DFT results

EuF2 (Fm-3m) by B3LYP => volume of the conventional unit cell (12 atoms) 205.3 Å³
Cs2 Hg1 Pb1 (Cmcm, orthorhombic) by PBE => volume of the conventional unit cell (Z = 4) 806.7 Å³
L12 TiPt3 (Pm-3m, cubic) by r2SCAN => volume of the conventional unit cell (Z = 1) 60.45 Å³
Co1 Si1 Ta4 (I422, tetragonal) by PBEsol => volume of the conventional unit cell 185.6 Å³, number of atoms in the cell 12, volume per atom 15.47 Å³
La1 O8 Ru1 Sr3 Zn1 (Amm2, orthorhombic) by PBEsol => volume of the conventional unit cell 381.0 Å³, number of formula units Z 2, volume per atom 13.61 Å³
Ni1 O6 Y3 (Cmc21, orthorhombic) by PBE+U => volume of the conventional unit cell (40 atoms) 536.8 Å³
Cu2GaAlS4 (I-4) by PET-OMAD-S+D3(BJ) (machine-learned potential) => volume of the conventional unit cell 282.1 Å³, number of formula units Z 2, volume per atom 17.63 Å³
Ni2 Te1 (Cmcm, orthorhombic) by r²SCAN+rVV10 => volume of the conventional unit cell (12 atoms) 208.9 Å³
Mg1 Te3 Zn2 (I-4m2, tetragonal) by PET-OMat-S (machine-learned potential) => volume of the conventional unit cell (Z = 2) 374.3 Å³
Bi2 Se3 (P31c, trigonal) by r2SCAN => volume of the conventional unit cell (Z = 4) 616.3 Å³
LiCaC2N (Cm) by PBEsol => volume of the conventional unit cell (Z = 2) 121.9 Å³
BaPbBr4 (P-1) by rVV10 => volume of the conventional unit cell 228.0 Å³, number of formula units Z 1
Co1 Ge1 V1 (Pnma, orthorhombic) by r²SCAN+rVV10 => volume of the conventional unit cell (Z = 4) 149.7 Å³
Hf2ZrNi2Rh2As4 (Pm) by r2SCAN => volume of the conventional unit cell (Z = 1) 182.7 Å³
O2 Rb1 Sc1 (I-42d, tetragonal) by HSE06 => volume of the conventional unit cell 307.0 Å³, number of atoms in the cell 16, volume per atom 19.19 Å³
ordered Zr0.5Ti0.5O2 (C2/m, monoclinic) by PBE => volume of the conventional unit cell (24 atoms) 314.7 Å³